Crystal, Symmetry, Method, Remark, Formation energy [eV atom⁻¹]
Cu2V2O7, "C2/c, No. 15", r2SCAN+U, -, -1.73
W2RhPt2, "C2/m, No. 12", r2SCAN, -, -0.19
Cs2ZnSn3Se8, P212121, BEEF-vdW, -, -0.71
Mo4N3, "Cmmm, No. 65", r2SCAN+D3(BJ), -, -0.41
HgGe2Si20P6H6, "R-3, No. 148", r2SCAN, -, -0.02
AlZrBO5, "C2/c, No. 15", r2SCAN, -, -3.18
Zr4MnRh3, P4/mmm, r2SCAN, -, -0.62
monoclinic KCrF3, -, r2SCAN+U, -, -2.87
ScPd2In2, "P-3m1, No. 164", HSE06, doubtful: it includes the strain energy of another functional's geometry, -0.85
SrZnSnSe4, Ama2, r2SCAN+rVV10, -, -1.10
Np2Ti2O5S2, "I4/mmm, No. 139", r2SCAN, -, -3.07
L12 VNi3, Pm-3m, RPA@PBEsol, doubtful: it includes the strain energy of another functional's geometry, -0.16